Simulation summary

LaScGa6 in P4/mmm | r2SCAN | volume of the conventional unit cell (8 atoms): 156.1 Å³
zinc-blende GaP in F-43m | GFN1-xTB (tight binding) | volume of the conventional unit cell: 180.2 Å³ | number of formula units Z: 4 | volume per atom: 22.53 Å³
Al3AsSb2 in I-4m2 | TPSS | volume of the conventional unit cell: 330.8 Å³ | number of formula units Z: 2
Ti3ReNi2 in P4/mmm | HISS | volume of the conventional unit cell (6 atoms): 82.77 Å³
cubic ScTiIrZn in F$\bar{4}$3m, #216 | r2SCAN | volume of the conventional unit cell: 258.7 Å³ | number of formula units Z: 4
K2PbCd2Te4 in C2/m | HSE06 | volume of the conventional unit cell (Z = 2): 652.0 Å³ | volume per atom: 36.22 Å³
triclinic HgAsP in P1, #1 | r2SCAN | volume of the conventional unit cell: 144.2 Å³ | number of atoms in the cell: 6
rhombohedral Sn$_4$STe$_3$ in R$\bar{3}$m, #166 | PET-OMAD-S (machine-learned potential) | volume of the conventional unit cell (hexagonal axes): 694.5 Å³ | number of formula units Z: 3
TiMoCN in P4mm | PBEsol | volume of the conventional unit cell: 78.29 Å³ | number of atoms in the cell: 8
orthorhombic CuHg$_2$GaS$_4$ in Ama2, #40 | SevenNet-l3i5 (machine-learned potential) | volume of the conventional unit cell (32 atoms): 728.6 Å³
Ni3Cu in P4/mmm | LDA | volume of the conventional unit cell (Z = 1): 40.91 Å³
tetragonal W$_5$Si$_3$ in P4/nmm, #129 | r2SCAN | volume of the conventional unit cell (16 atoms): 232.0 Å³
Cu3Au-type Pt$_3$Sn | r2SCAN | volume of the conventional unit cell (4 atoms): 65.40 Å³
orthorhombic HfZrGe$_2$O$_8$ in Amm2, #38 | PBEsol | volume of the conventional unit cell (24 atoms): 251.2 Å³
TiPtSi in F-43m | MACE-MPA-0 (machine-learned potential) | volume of the conventional unit cell (12 atoms): 205.7 Å³
Zr2GaN in C2/m | HSE06 | volume of the conventional unit cell (8 atoms): 127.5 Å³ | volume per atom: 15.94 Å³